Simulation summary

* Hg4CdTeSe4 [I-4m2, tetragonal]: r2SCAN+rVV10 A({001})/A_total from the Wulff construction 23 %